Computed values

Task: estimate the r2SCAN meta-GGA result for Th$_5$B$_2$C$_2$ (P2/m, No. 10).
Answer: unit cell volume 189.9 Å³, number of formula units Z 1 and volume per atom 21.10 Å³

Q: What does GFN1-xTB (tight binding) give for TiC (P63/mmc)?
A: The cell volume is 46.32 Å³ and the number of atoms in the cell is 4.